DFT results

Q: What does SevenNet-0 (machine-learned potential) give for wurtzite CdSe (space group P63mc)?
A: The unit cell volume (Z = 2) is 119.9 Å³ and the volume per atom is 29.97 Å³.